Compound & Space group & System & Method & Remark & Result \\
\hline
Y5ScN6 & C2/m & - & DFT-HSE06 & - & computed direct gap E$_{g}$^dir 1.58 eV; computed electronic band gap E$_{g}$ with SOC included 1.05 eV \\
hexagonal Sn$_{3}$Pd$_{2}$NiLa$_{3}$ & P$\bar{6}$2m & - & PBEsol + SOC & - & total e–ph coupling constant 0.14; Σλ_ν/λ for the three lowest phonon branches (ν = 1–3) 24 %; superconducting transition temperature 0.00 K; superconducting Tc from anisotropic theory 0.00 K; Sommerfeld constant γ including the electron-phonon factor (1 + λ) 5.8 mJ/(K² mol of formula units); sum of the spin-up and spin-down DOS at the Fermi energy 0.24 per eV per atom \\
rhombohedral CdLi$_{4}$O$_{3}$ & R$\bar{3}$m & - & DFT-r2SCAN & - & principal EFG component V$_{zz}$ at the Cd site -2.40 ×10²¹ V/m²; electric field gradient asymmetry η at the cadmium nucleus 0.00 \\
tetragonal CoSr$_{2}$LiN$_{2}$ & P4$_{2}$/mnm & - & DFT-HSE06 & - & computed direct gap E$_{g}$^dir 1.56 eV \\
rhombohedral Al$_{8}$NbZr$_{3}$ & R3m & - & DFT-r2SCAN & - & volume-specific absorption cross-section σ$_{abs}$/V of a small sphere in H₂O (400–700 nm) 11 μm²/μm³; volume-specific absorption cross-section σ$_{abs}$/V of a small sphere in H₂O (700–1350 nm) 4.4 μm²/μm³ \\
monoclinic NiCoTi$_{4}$P$_{2}$ & Pm & - & DFT-r2SCAN & - & DOS at E$_{F}$ 0.61 per eV per atom \\
orthorhombic In$_{11}$Ni$_{6}$Nd$_{5}$ & Cmmm & - & DFT-r2SCAN & - & maximum ρλ over the transport axes 80.7 ×10⁻¹⁶ Ω m² \\
tetragonal Ir$_{3}$RhCa$_{2}$Si$_{4}$ & P$\bar{4}$m2 & - & DFT-r2SCAN & - & reflectivity at 450 nm 49 %; reflectivity at 550 nm 56 %; reflectivity at 633 nm 58 %; reflectivity at 650 nm 59 % \\
orthorhombic BaPoO$_{3}$ & Imma & - & DFT-r2SCAN & - & computed energy gap 0.09 eV \\
2H-molybdenum disulfide & P6$_{3}$/mmc & - & GW (G0W0@r2SCAN) & - & computed direct gap E$_{g}$^dir 2.09 eV; Z factor at the valence band edge 0.75; Z$_{CBM}$ 0.74; computed electronic band gap E$_{g}$ with SOC included 1.41 eV; computed smallest direct gap including spin–orbit coupling (SOC) 2.01 eV \\
Ti3C & R-3c & - & GFN1-xTB (tight binding) & - & lowest zone-center optical phonon frequency (negative if imaginary) 166.4 cm⁻¹ \\
NdRhCl & R-3m & - & rev-vdW-DF2 & - & formation energy -1.43 eV per atom \\
hexagonal GaPdY & P$\bar{6}$2m & -2.4% biaxial strain in the (0001) plane & WC & doubtful & electronic DOS in a window of about ±0.2 eV centered on the Fermi energy 0.693 states/eV per atom \\
Mg8TiHg7 & Pmm2 & - & DFT-r2SCAN & - & site magnetic moment (max.) 1.07 Bohr magnetons; J$_{s}$ 0.00 T; magnitude of the spin polarization at the Fermi level 0.00 %; min(E$_{non}$-FM) − E$_{FM}$ -31 meV per magnetic atom \\
cubic InBa$_{2}$SbO$_{6}$ & Fm$\bar{3}$m & mobile electrons & r2SCAN + SOC & - & thermopower at 600 K for a doping level of 1e+18 cm⁻³ -386 uV/K; thermopower at 600 K for a doping level of 1e+19 cm⁻³ -197 uV/K; thermopower at 600 K for a doping level of 1e+20 cm⁻³ -63 uV/K \\
cubic GaVFe$_{2}$ (100) & Fm$\bar{3}$m & outermost layer VGa, subsurface 2 Fe & DFT-r2SCAN & - & vacuum work function 4.37 eV \\
cubic WV & Fd$\bar{3}$m & on the lattice of TaW & DFT (LDA) & - & lowest zone-center optical phonon frequency (negative if imaginary) 147.6 cm⁻¹ \\
2H-tungsten disulfide & - & Va$_{W}$-N$_{S}$ associate & DFT-HSE06 & another spin is within 0.1 eV & net spin magnetic moment m$_{s}$ at defect charge -1 2 Bohr magnetons \\
orthorhombic ZnZr$_{2}$B$_{2}$ & Cmmm & - & DFT-r2SCAN & - & incompressibility 157 GPa \\
tetragonal ZnYSbO & P4/nmm & - & DFT-r2SCAN & - & formation energy -1.86 eV per atom \\
tetragonal Rb$_2$KInF$_6$ & - & - & DFT-r2SCAN & - & shortest In–F bond length 2.08 Å; shortest K–F bond length 2.55 Å; shortest Rb–F bond length 2.87 Å \\
Sr5P4 & Cmce & - & r2SCAN+rVV10 & - & phonon free energy F$_{ph}$(50 K) 28 meV per atom; phonon free energy F$_{ph}$(100 K) 24 meV per atom; phonon free energy F$_{ph}$(200 K) 3 meV per atom; phonon free energy F$_{ph}$(298 K) -28 meV per atom; phonon free energy F$_{ph}$(600 K) -169 meV per atom; phonon free energy F$_{ph}$(1000 K) -414 meV per atom \\
monoclinic Bi$_{4}$SnIn$_{3}$ & C2/m & - & r2SCAN+rVV10 & - & plasma frequency 5.68 eV; RMS Fermi velocity 8.72 ×10⁵ m/s; ρ·λ 14.3 ×10⁻¹⁶ Ω m²; minimum plasma frequency 4.54 eV; plasma frequency along the direction where it is highest 6.18 eV; ρλ along the most favorable axis 12.3 ×10⁻¹⁶ Ω m² \\
triclinic NaPrSe$_{2}$O$_{8}$ & P$\bar{1}$ & H$_{i}$ center & DFT-HSE06 & 4f levels left out & (+1/-1) level relative to the valence band maximum 3.48 eV; (+1/-1) level's depth below the conduction band minimum 2.30 eV \\